r2SCAN+rVV10 run on MnRhSe4 (P2/m) finished: Mn–Se nearest-neighbor distance = 2.48 Å, Rh–Se nearest-neighbor distance = 2.48 Å
r2SCAN+rVV10 run on Tm2Te5 (Cmcm) finished: Te–Te nearest-neighbor distance = 3.06 Å, Tm–Te nearest-neighbor distance = 3.07 Å
DFT-r2SCAN run on Sr3Ga3Si (C2/m) finished: Ga–Si nearest-neighbor distance = 2.60 Å, Ga–Ga nearest-neighbor distance = 2.76 Å, Sr–Si nearest-neighbor distance = 3.24 Å, Sr–Ga nearest-neighbor distance = 3.25 Å
DFT-r2SCAN run on Sr2CuIO6 (I4/m) finished: I–O nearest-neighbor distance = 1.93 Å, Cu–O nearest-neighbor distance = 2.08 Å, Sr–O nearest-neighbor distance = 2.63 Å
r2SCAN+rVV10 run on potassium hexaiodotellurate (P21/c) finished: Te–I nearest-neighbor distance = 2.95 Å, K–I nearest-neighbor distance = 3.52 Å
DFT-r2SCAN run on PuBe13 (Fm-3c) finished: Be–Be nearest-neighbor distance = 2.15 Å, Pu–Be nearest-neighbor distance = 3.01 Å
r2SCAN+rVV10 run on Cs4PtP2S8 (P-1) finished: P–S nearest-neighbor distance = 2.00 Å, Pt–S nearest-neighbor distance = 2.34 Å, Cs–S nearest-neighbor distance = 3.46 Å
DFT-r2SCAN run on BaMg9Zn3 (C2/m) finished: Mg–Zn nearest-neighbor distance = 2.81 Å, Zn–Zn nearest-neighbor distance = 2.81 Å, Mg–Mg nearest-neighbor distance = 2.98 Å, Ba–Mg nearest-neighbor distance = 3.60 Å
DFT-r2SCAN run on Pt2TiGa (P63/mmc) finished: Pt–Ga nearest-neighbor distance = 2.54 Å, Pt–Ti nearest-neighbor distance = 2.78 Å
r2SCAN+rVV10 run on NiIrBi6 (C2/m) finished: Ni–Bi nearest-neighbor distance = 2.64 Å, Ir–Bi nearest-neighbor distance = 2.71 Å
DFT-r2SCAN run on Mn4Ni15Al (P4/mmm) finished: Ni–Al nearest-neighbor distance = 2.49 Å, Ni–Ni nearest-neighbor distance = 2.49 Å, Mn–Ni nearest-neighbor distance = 2.51 Å
DFT-r2SCAN run on CeCoOSe2 (C2/m) finished: Co–O nearest-neighbor distance = 2.02 Å, Ce–O nearest-neighbor distance = 2.29 Å, Co–Se nearest-neighbor distance = 2.43 Å
r2SCAN+rVV10 run on SnGeTeSe (R3m) finished: Sn–Se nearest-neighbor distance = 2.75 Å, Ge–Te nearest-neighbor distance = 2.77 Å
DFT-r2SCAN run on Ta3MnB7 (Cmcm) finished: B–B nearest-neighbor distance = 1.70 Å, Mn–B nearest-neighbor distance = 2.15 Å, Ta–B nearest-neighbor distance = 2.37 Å
DFT-r2SCAN run on RhIr (R-3m) finished: Rh–Ir nearest-neighbor distance = 2.70 Å
DFT-r2SCAN run on Hf4ZrPd (P4/mmm) finished: Hf–Pd nearest-neighbor distance = 2.88 Å, Hf–Hf nearest-neighbor distance = 3.08 Å, Zr–Zr nearest-neighbor distance = 3.18 Å
r2SCAN+rVV10 run on C5H8NO8PSr2 (P-1) finished: O–H nearest-neighbor distance = 0.97 Å, C–H nearest-neighbor distance = 1.09 Å, C–O nearest-neighbor distance = 1.25 Å, C–N nearest-neighbor distance = 1.46 Å, P–O nearest-neighbor distance = 1.52 Å, Sr–O nearest-neighbor distance = 2.47 Å
r2SCAN+rVV10 run on AgTeSe (P1) finished: Ag–Se nearest-neighbor distance = 2.53 Å, Te–Se nearest-neighbor distance = 2.56 Å
DFT-r2SCAN run on SrPtSeO6 (P312) finished: Se–O nearest-neighbor distance = 1.82 Å, Pt–O nearest-neighbor distance = 2.00 Å, Sr–O nearest-neighbor distance = 2.50 Å
DFT-r2SCAN run on Nb8Co (I4/mmm) finished: Nb–Co nearest-neighbor distance = 2.76 Å, Nb–Nb nearest-neighbor distance = 2.80 Å
DFT-r2SCAN run on Ce4N2Se3 (Pnma) finished: Ce–N nearest-neighbor distance = 2.28 Å, Ce–Se nearest-neighbor distance = 2.95 Å
DFT-r2SCAN run on CaLa2Ni4In2 (C2/m) finished: Ni–Ni nearest-neighbor distance = 2.52 Å, Ni–In nearest-neighbor distance = 2.54 Å, Ca–Ni nearest-neighbor distance = 2.85 Å, La–Ni nearest-neighbor distance = 2.88 Å
DFT-r2SCAN run on ZrPd6In (P4/mmm) finished: Pd–Pd nearest-neighbor distance = 2.81 Å, Zr–Pd nearest-neighbor distance = 2.81 Å, Pd–In nearest-neighbor distance = 2.83 Å
DFT-r2SCAN run on Sc3WMn8 (P1) finished: Mn–Mn nearest-neighbor distance = 2.44 Å, Sc–Mn nearest-neighbor distance = 2.86 Å, W–Mn nearest-neighbor distance = 2.86 Å